Calculated properties

We ran r2SCAN meta-GGA on LiLaO2 (P21/c) and found that its highest phonon frequency is 653 cm-1, its highest longitudinal phonon frequency at gamma is 653 cm-1, its mean phonon frequency is 303 cm-1, its Debye temperature of the mean phonon frequency is 581 K, its widest phonon gap is 12 cm-1 and its zero point energy is 56.3 meV/atom.
When mullite-type Al2Fe2Bi2O9 is calculated with r2SCAN+U, the magnetic moment is 0.00 μB/atom.
We ran HSE06 hybrid DFT on holes in rock salt ErSb and found that its Seebeck coefficient at 900 K (doping 1e+18 per cm³) is -13 μV/K, its Seebeck coefficient at 900 K (doping 1e+19 per cm³) is -13 μV/K, its Seebeck coefficient at 900 K (doping 1e+20 per cm³) is -11 μV/K and its Seebeck coefficient at 900 K (doping 1e+21 per cm³) is 12 μV/K.
When wurtzite SiGe (under an applied pressure of 1 GPa) is calculated with DFT (PBEsol), the lowest optical phonon at the zone centre (negative if imaginary) is 64.78 cm⁻¹.
When the epsilon1-Cu3Ge(001) surface (#59) (slab: large) is calculated with RPBE, the adsorption energy of H by RPBE is -0.09 eV, the adsorption energy of CH3 by RPBE is 0.93 eV and the adsorption energy of H less that of CH3 by RPBE is -1.01 eV.
We ran HSE06 + SOC on BiAlPd2Zr2 (#122) and found that its undoped Seebeck coefficient (600 K) is -302 μV/K and its undoped Seebeck coefficient (900 K) is -238 μV/K.
When N on Te's site in Zn3BeTe4 (P-43m) is calculated with HSE06 hybrid DFT, the transition level above valence band (0/-1) is 0.10 eV and the transition level below conduction band (0/-1) is 2.68 eV.
We ran r2SCAN+rVV10 on amorphous Si50La25Zr25 oxide (remark: a learned potential made the glass) and found that its density is 4.27 g/cm³.
We ran r2SCAN meta-GGA on Ga9Ag2Ca3 (#59) and found that its formation energy is -0.43 eV/atom.
When Y2Te3 (#166) is calculated with r2SCAN+rVV10 with HSE06 band edges, the p type limit above valence band is 0.40 eV and the n type limit below conduction band is -0.14 eV.
When the AlCdAgTe3(011) surface (#20) is calculated with the study of adsorption in HSE06 (starting from r2SCAN+rVV10's structures), the adsorption energy of O by HSE06 is 0.95 eV, the adsorption energy of S by HSE06 is 0.23 eV and the adsorption energy of O less that of S by HSE06 is 0.715 eV.
We ran r2SCAN + SOC on Cr3Nb3N (#227) and found that its spin magnetisation is 0.08 T.
We ran r2SCAN meta-GGA on GaCo8Mn4Si3 (#166) and found that its states at the Fermi level per eV per atom of its element (Mn 3d) is 0.45, its states at the Fermi level per eV per atom of its element (Co 3d) is 0.36, its states at the Fermi level per eV per atom of its element (Ga 4s) is 0.018, its states at the Fermi level per eV per atom of its element (Ga 4p) is 0.14 and its states at the Fermi level per eV per atom of its element (Si 3p) is 0.15.
We ran r2SCAN+rVV10 on Tl2Se (#164) and found that its plasma frequency is 0.66 eV, its rms Fermi velocity is 3.84 ×10⁵ m/s, its resistivity times mean free path is 485 ×10⁻¹⁶ Ω m², its lowest plasma frequency is 0.62 eV, its highest plasma frequency is 0.73 eV and its resistivity times mean free path along best axis is 376 ×10⁻¹⁶ Ω m².
When Rh2Sn3 (P63/mmc) is calculated with r2SCAN meta-GGA, the field gradient Vzz (Rh) is -8.07 ×10²¹ V/m² and the field gradient's asymmetry (Rh) is 0.00.
We ran r2SCAN meta-GGA on GaMnFe2 (#139) and found that its field gradient Vzz (Fe) is 3.41 ×10²¹ V/m², its field gradient's asymmetry (Fe) is 0.00, its field gradient Vzz (Mn) is -5.71 ×10²¹ V/m², its field gradient's asymmetry (Mn) is 0.00, its quadrupole coupling size (Mn) is 45.6 MHz and its highest NQR line (Mn) is 13.7 MHz.